Simulation summary

formula  space group  method  result
BaCo$_{2}$Ga$_{3}$Al$_{6}$  P6/mmm  r2SCAN  perceptual lightness L* 79; color coordinate a* 3; yellowness (b*) 1; CIELAB chroma 3
Ge$_{2}$C$_{3}$  Imma  optB88-vdW  DOS within ~0.2 eV of E$_{F}$ 0.267 states/eV per atom